Calculated properties

ordered Hg0.5Cd0.5O (R-3m), (11-20) slab, top layer HgCdO2, then HgCdO2 / r²SCAN / change in distance of the outermost O atoms from the slab midplane on relaxation: -0.01 Å / change in distance of the outermost Cd atoms from the slab midplane on relaxation: -0.19 Å / change in distance of the outermost Hg atoms from the slab midplane on relaxation: -0.01 Å
ordered Ge0.25Si0.75 (P-6m2) / PBEsol on HSE06 bands+SOC / μ_h,⊥ (⊥ to strained plane, T = 300 K): 1475 cm² V⁻¹ s⁻¹
ZnMnS2 (P3m1) / r²SCAN / Curie–Weiss temperature: -688 K
ordered Ga0.2Al0.8Sb0.4As0.6 (I-4m2) / r²SCAN / mean atomic volume: 25 Å³/atom
cubic TiCoSb(110) deposited on rhombohedral Ba2BiSbO6(11-20) / r2SCAN+rVV10 / interfacial work of separation: 2.23 J m⁻² / closest atomic contact across the interface: 1.82 Å / interfacial dipole: 0.218 eV
SrLa2Pd (Cmcm) / r²SCAN / DOS at E_F: 0.89 per eV per atom
Ag3MnPd3O8 (C2/m) / r²SCAN / formation energy from the elements: -0.7 eV atom⁻¹
ScZr23N32 (Pm) / r²SCAN / ρ: 6.20 g/cm^3 / E_hull (compound itself excluded from the hull): 26 meV/atom / cohesive energy: 6.93 eV atom⁻¹ / total DOS at the Fermi energy: 0.12 per eV per atom
wurtzite AlN, Y_{Al}-Sc_{Al} / PBE0 / (0/+) thermodynamic transition level above the valence band edge: 0.47 eV / (-/0) thermodynamic transition level above the valence band edge: 5.75 eV
ZrTaNb2Co2 (Fmm2) / r²SCAN / Co–Co nearest-neighbor distance: 2.55 Å / shortest Ta–Co distance: 2.60 Å / shortest Nb–Co distance: 2.61 Å / shortest Zr–Co distance: 2.63 Å
Cr4AgZnTe5Se3 (Cm) / PET-OMat-S (machine-learned potential) / formation energy from the elements: -0.3 eV atom⁻¹
LaRhCuSi2 (I-4m2) / r²SCAN / partial DOS of La 5d states at E_F per eV and La atom: 0.74 / partial DOS of La 4f states at E_F per eV and La atom: 0.082 / partial DOS of Rh 4d states at E_F per eV and Rh atom: 1.07 / partial DOS of Cu 3d states at E_F per eV and Cu atom: 0.21 / partial DOS of Si 3p states at E_F per eV and Si atom: 0.42
NbIn4 (Im-3m) / a learned potential, on a structure that the potential relaxed and DFT didn't / volume after relaxation with a machine-learning interatomic potential instead of DFT: 27.01 Å³/atom / MLFF formation energy E_form of the MLFF-optimised structure without DFT re-optimisation: 0.062 eV atom⁻¹ / machine-learned force field energy above the hull of competing phases (MLFF-optimised geometry, not optimised by DFT): 150 meV/atom
Y4CoSe3 (P2/c) / r²SCAN / energy separation to the next valence band of the same spin: 0.00 eV
NdOs2Si2 (I4/mmm) / r²SCAN / maximum ρλ over the transport axes: 16.8 ×10⁻¹⁶ Ω m²
ScThI6 (P-31m) / r2SCAN+rVV10 / electron density-of-states effective mass: 3.5 m_0 / effective DOS N_c (T = 300 K): 1.6e+20 per cm³ / gap to the next-higher conduction band in the same spin channel: 0.34 eV / m_h*: 4.5 m_0 / hole DOS mass m_dh: 7.1 m_0 / N_V (300 K): 4.7e+20 per cm³
Cs3AuSi4 (Pmmn) / r²SCAN / CBM effective mass: 0.64 m_0
La5Cu4Ag (P4/mmm) / r²SCAN / shortest La–Cu distance: 3.14 Å / shortest La–Ag distance: 3.30 Å
FeCo3 (Pm-3m), (1 0 0) slab / r²SCAN / surface energy σ: 2.5 J m⁻²
CoZnInGa (P42nm) / r²SCAN / mean atomic volume: 17 Å³/atom
Mo2O3 (Pbcn), double counting: following, bands: r2scan, kelvin: 600 / r2SCAN+DMFT at 600 K / DMFT fractional weight of one magnetic ion species in the states at the poorer gap edge: 87 %
F-43m BAs(110) on F-43m ScNiSb(110) / r2SCAN+rVV10 / interfacial work of separation: 1.57 J m⁻² / closest atomic contact across the interface: 2.07 Å / interfacial dipole: 1.06 eV
olivine LiNiPO4 / r2SCAN+U shifted to the HSE06 gap / direct absorption onset at α = 1 μm⁻¹: 5.66 eV / theoretical absorption onset relative to the band gap: 0.14 eV / direct absorption onset at α = 10 μm⁻¹: 5.81 eV / α_dir(589 nm): 0.00 per μm / limiting efficiency of a 0.5-micrometre-thick solar cell based on the direct absorption spectrum: 0.0 %
HoHg3 (P63/mmc) / r²SCAN / real part of the dielectric function at 633 nm: -15 / imaginary relative permittivity (2nk) at 633 nm: 14